compound, space group, method, remark, result
Fe2AsP, P21/m, DFT-PBEsol, -, total spin moment 0.00 μB per formula unit
NaLiMnI4, #82, r²SCAN+rVV10, another spin order may be lower, total spin moment 5.00 μB per formula unit
AuPb2, #140, DFT (r2SCAN), -, total magnetic moment 0.00 μB/formula unit
Ti7Ga3, #12, DFT (r2SCAN), -, net moment per formula unit 0.00 μB
Pt2SiS6, #148, r²SCAN+rVV10, -, net magnetic moment 0.00 μB per formula unit
UOs2Si2, #139, DFT-PBEsol, -, magnetic moment 0.00 μB per formula unit
bismuth disulfide (BiS2), #11, r²SCAN+rVV10, -, net magnetic moment 0.00 μB per formula unit
K4Ti2(PO4)F9, #14, DFT (r2SCAN), -, total spin moment per formula unit 0.00 μB
NaZnP, #194, DFT (r2SCAN), -, total magnetic moment per formula unit 0.00 μB
Sr2NbRuO6, P4/mbm, DFT-PBEsol, -, net magnetisation per formula unit 1.14 Bohr magnetons
lutetium tungstate (Lu2W3O12), #146, DFT (r2SCAN), -, total magnetic moment 0.00 μB per formula unit
TlBa2Ga3Te2Se6, #10, DFT (r2SCAN), -, net magnetisation per formula unit 0.00 Bohr magnetons
CsSc12Te15, P-62m, r²SCAN+rVV10, -, total magnetic moment 0.00 μB/formula unit
Mn2FeSi, F-43m, OFR2, not the ground state; doubtful, total spin moment 2.01 μB per formula unit
Cu5FeS4, #111, DFT (r2SCAN), -, total spin moment 0.00 μB/formula unit
BaPbTeO6, #182, DFT (r2SCAN), -, total spin moment per formula unit 0.00 μB